Calculations on ordered Sr0.75Ca0.25ZnO2 (space group Pm) with rigid-ion Morse (force field) yield an average volume per atom of 13 Å3/atom.
Calculations on Ir9Si10 (space group P2_1/m) with DFT (PBEsol) yield an E_form of -0.6 eV atom⁻¹.
With r2SCAN meta-GGA, we obtain for Rh3As2 (space group P2_1/m) a mean Bader basin volume V_Bader of Rh of 16.9 Å3 and a mean Bader basin volume V_Bader of As of 18.7 Å3.
With r2SCAN meta-GGA, we obtain for ScNiCuAl (space group F-43m) a Re(ε) at 633 nm of -3.8 and a dielectric loss factor ε″ at 633 nm wavelength of 11.
With r2SCAN meta-GGA, we obtain for Tl2Ba(CO3)2 (space group R-3m) an electron mass m* in the basal (ab) plane of 0.71 m_e and a me* along c of 1.0 m_e.
With r2SCAN meta-GGA, we obtain for La4NS3Cl3 (space group P6_3mc) (absolute temperature 300 K) a lattice thermal conductivity (kL) of 0.91 W/(m K), a lattice contribution to thermal conductivity in the isotopically pure limit of 0.92 W/(m K), a lattice thermal conductivity at a crystallite size of 100 nm of 0.74 W/(m K), a lattice component of thermal diffusivity of 0.59 mm²/s, a volumetric heat capacity at constant volume of 1.55 MJ/(m³ K) and an anharmonic phonon linewidth as a percentage of phonon frequency (weighted by heat capacity) of 4.3.
Calculations on FeAlGe (space group I4mm) with r2SCAN+SOC yield a DOS within ~0.2 eV of EF of 0.186 states/eV per atom, a maximum local spin moment of 1.298 Bohr magnetons, a maximum magnitude of the site-projected orbital moment of 0.022 Bohr magnetons and a relative total energy (P4/nmm phase taken as zero) of 32.59 meV/atom.
Calculations on Hf2CuBeAl2 (space group C2/m) with r2SCAN meta-GGA yield a density of 8.67 g/cm3, a decomposition energy (negative if stable) of 56 meV/atom, a crystal binding energy relative to isolated atoms of 4.97 eV atom⁻¹ and a total DOS at the Fermi energy of 0.57 per eV per atom.